Computed values

Pd-Cu-Au compound Pd2CuAu3 (space group No. 65); r²SCAN; average volume per atom 15.7 Å³/atom
KSbO3-type Bi3Ru3O11; r²SCAN; DOS at the Fermi level (SOC included) 0.22 per eV per atom
Fe5Ni2 (space group I4/mmm); r²SCAN; average volume per atom 11.4 Å³/atom
chromium oxide CrO3 (space group No. 40), Cl on the O site (Cl_{O}), site 4b at 0.25 0.28 0.13, in equilibrium with the phases into which the crystal would decompose; r2SCAN+rVV10 with HSE06 band edges; energy of defect formation with the Fermi level at the gap centre 1.79 eV
BeZnSi2As4 (space group I-4); r²SCAN; calculated bandgap 1.42 eV
Rh13Al2 (space group P-1); r²SCAN; ΔH_f -0.26 eV/atom
Ti4Ta2In (space group C2/m); r²SCAN; width of the magnon spectrum 710 meV
Rb2MoO2F4 (space group No. 40), O on the F site (O_{F}), site 4b at 0.25 0.02 0.46; r2SCAN with HSE06 band edges (remark: further charges may be stable); zero-phonon transition energy for electron capture by the q = 0 defect 2.85 eV; reorganization energy for electron capture by the q = 0 defect 1.60 eV; average vibrational quantum for electron capture by a centre of charge 0 63 meV; lower bound on the Huang–Rhys factor S for electron capture in charge state 0 25.4; classical NMP barrier (e⁻ capture, initial charge state 0) 0.24 eV; luminescence band maximum for radiative capture of an electron by the defect with charge 0 1.25 eV
Sr2Ta5O9 (space group P4/mmm); r²SCAN; Re(ε) at 633 nm 0.77; imaginary permittivity ε″ at 633 nm 7.2
molybdenum boride Mo5B3 (space group No. 140); r²SCAN; CIELAB lightness L* 78; redness (a*) 3; CIE b* 7; metric chroma C*_ab 8
Au-Pd compound AuPd3 (space group No. 139), on the lattice of AuCu3; PBEsol+DMFT; calculated bandgap 0.00 eV
Rh4Ge3Sb (space group No. 6); r²SCAN; DOS at the Fermi level 0.30 per eV per atom